1. CaLaCrWO<sub>6</sub> (#7): r²SCAN+U calculated dE_g^dir/d ln V 1.02 eV, log-log slope of magnetic moment versus volume 0.34, bulk modulus B 187 GPa
2. ordered Sn<sub>0.5</sub>Ge<sub>0.5</sub> (#164), at a pressure of 4 GPa: DFT (r2SCAN) lowest zone-center optical phonon frequency (negative if imaginary) 30.55 cm⁻¹